DFT (PBEsol) predicts that MgCdZnSe<sub>3</sub> [P3m1] has a volume of the unit cell (Z = 1) of 153.5 Å³.
r2SCAN meta-GGA gives La<sub>3</sub>Pd<sub>2</sub> [R-3] a volume of the unit cell (hexagonal axes) of 1267 Å³ and a number of formula units Z of 9.
MS-PBEl predicts that V3WAl2C2 [P3m1] has a volume of the unit cell of 98.20 Å³ and a number of formula units Z of 1.
r²SCAN+rVV10 gives Rh<sub>2</sub>Pd<sub>6</sub>ZnIn<sub>7</sub> [Fd-3m] a volume of the unit cell (128 atoms) of 2122 Å³ and a volume per atom of 16.58 Å³.
vdW-DF3-opt2 predicts that CsSbSe<sub>2</sub> [P2<sub>1</sub>/c] has a volume of the unit cell of 558.9 Å³, a number of formula units Z of 4 and a volume per atom of 34.93 Å³.
r2SCAN meta-GGA gives Cu<sub>3</sub>ZnO<sub>4</sub>(AsO<sub>4</sub>) [R3m] a volume of the unit cell (hexagonal axes) of 407.5 Å³ and a number of atoms in the cell of 39.
r²SCAN+U gives cubic SrCaFeNbO6 [F-43m, #216] a volume of the unit cell (40 atoms) of 494.8 Å³.
r2SCAN meta-GGA gives Zr<sub>2</sub>TiGeO<sub>8</sub> [Cm] a volume of the unit cell of 316.7 Å³ and a number of formula units Z of 2.